DFT results

Compound & Symmetry & Theory & Result \\
\hline
intermetallic Sr2IrPdAl4 & Amm2 & r²SCAN & imaginary part of the interband dielectric function at 3 eV 7.8; imaginary part of the interband dielectric function at 5 eV 5.4 \\
NbTeSe2 & P2/m & r²SCAN+rVV10 & orbital-resolved DOS at EF for Nb 4d (eV⁻¹ per Nb atom) 1.01; orbital-resolved DOS at EF for Te 5s (eV⁻¹ per Te atom) 0.014; orbital-resolved DOS at EF for Te 5p (eV⁻¹ per Te atom) 0.59; orbital-resolved DOS at EF for Se 4p (eV⁻¹ per Se atom) 0.20 \\
intermetallic Sc2Ir2Zn & C2/c & r²SCAN & absorption cross section per unit volume of a small sphere in water from 400 to 700 nm 12 μm²/μm³; absorption cross section per unit volume of a small sphere in water from 700 to 1350 nm 4.8 μm²/μm³ \\
Ag2CdSiSe2S2 & C2 & r²SCAN & phonon free energy at 50 K 31 meV per atom; phonon free energy at 100 K 24 meV per atom; phonon free energy at 200 K 0.0 meV per atom; phonon free energy at 298 K -35 meV per atom; phonon free energy at 600 K -185 meV per atom; phonon free energy at 1000 K -442 meV per atom \\